Calculated properties

1. AlSiTe₃ (space group P3̄1m): optB86b-vdW unit cell volume (10 atoms) 290.7 Å³, volume per atom 29.07 Å³
2. NdSO₅H (space group P2₁/c): r²SCAN unit cell volume 368.0 Å³, number of atoms in the cell 32
3. GaIn₂Sb₃ (space group P3m1): PET-OMAD-S (machine-learned potential) unit cell volume (6 atoms) 195.4 Å³
4. Zn₄S₂SeTe (space group I4̄2m): PET-MAD-S 1.6 (machine-learned potential) unit cell volume 359.4 Å³, number of formula units Z 2, volume per atom 22.46 Å³
5. delta′-Ti₂N (space group I4₁/amd): GGA-PBEsol cell volume V (12 atoms) 148.1 Å³
6. IrOsSrSe₆ (space group P312): HSE06 cell volume 204.0 Å³, number of formula units Z 1
7. LaNa₂CsCl₆ (space group R3): PET-OMAD-S (machine-learned potential) volume of the unit cell (hexagonal axes) 896.0 Å³, number of formula units Z 3
8. Sn₃Pd₅ (space group C2/c): GGA-PBE cell volume (Z = 4) 581.8 Å³
9. Nb₆CN₅ (space group R32): HSE06 unit-cell volume (hexagonal axes, 36 atoms) 386.9 Å³
10. TiSi (space group Cmmm): LDA unit cell volume (4 atoms) 55.13 Å³
11. Na2Ge2O5 (space group C2/m): MACE-MPA-0 (machine-learned potential) unit cell volume (18 atoms) 246.3 Å³, volume per atom 13.68 Å³
12. Mo₉Al₁₀FeO₃₀ (space group P1): r2SCAN+U volume of the unit cell (Z = 1) 594.5 Å³
13. CsCa₂NaCl₆ (space group R3): BLYP unit cell volume (hexagonal axes) 951.5 Å³, number of formula units Z 3
14. cubic HfPbO₃: GGA-PBEsol volume of the conventional unit cell (Z = 1) 69.28 Å³
15. TaSSe (space group P6₃mc): optB88-vdW conventional cell volume 127.8 Å³, number of atoms in the cell 6
16. PbCaTe₂ (space group Cmmm): r2SCAN-L unit-cell volume 269.8 Å³, number of atoms in the cell 8, volume per atom 33.73 Å³
17. MoCrYN₄ (space group P1̄): r²SCAN volume of the unit cell (Z = 2) 192.8 Å³
18. TiNbC₂ (space group P4/mmm): r2SCAN+D3(BJ)-ATM unit cell volume (Z = 1) 42.65 Å³
19. PbZn₂SrTe₄ (space group P2/m): WC unit-cell volume (Z = 1) 226.2 Å³
20. Mn₄WTa₅ (space group P4/mmm): SevenNet-l3i5 (machine-learned potential) unit-cell volume 151.2 Å³, number of atoms in the cell 10
21. ZnIr2Ga (space group Fm-3m): MS2 unit cell volume (16 atoms) 215.2 Å³, volume per atom 13.45 Å³
22. AgNa₄I₅ (space group R3̄m): GGA-PBEsol unit cell volume (hexagonal axes) 944.4 Å³, number of atoms in the cell 30, volume per atom 31.48 Å³
23. Sn₂Pd (space group Fm3̄m): revTPSS conventional cell volume (12 atoms) 267.9 Å³, volume per atom 22.33 Å³
24. Mg(CH₂N₅)₂·4H₂O (space group P1̄): r2SCAN+rVV10 volume of the unit cell (29 atoms) 245.9 Å³